DFT results

According to r2SCAN+rVV10 with HSE06 band edges, the F_{Te} defect in defect chalcopyrite zinc gallium telluride (Δμ at the growth limit of lowest defect ΔHf) (remark: further charges may be stable) has a formation energy with the Fermi level at midgap of 1.85 eV.
At the r2SCAN with HSE06 band edges level, the Sb_{Sn} defect in tetragonal ZnIn₂SnP₄ [I4̄2m] (Δμ at the growth limit of lowest defect ΔHf) shows a formation energy with the Fermi level at midgap of 0.96 eV.